Calculated properties

formula & space group & functional & result \\
\hline
Li$_8$Ba$_2$Bi$_3$Sb & Pm & DFT-PBEsol & unit cell volume (14 atoms) 348.5 Å³ \\
NaBaMnCl$_6$ & C2 & r2SCAN+U+rVV10 & unit cell volume 500.4 Å³; number of formula units Z 2 \\
Ga$_3$PAs$_2$ & P6$_3$mc & PET-OMAD-S (machine-learned potential) & unit cell volume (Z = 2) 261.7 Å³; volume per atom 21.81 Å³ \\
Al$_5$P$_3$As$_2$ & R3m & DFT-PBEsol & unit cell volume (hexagonal axes, 30 atoms) 642.4 Å³ \\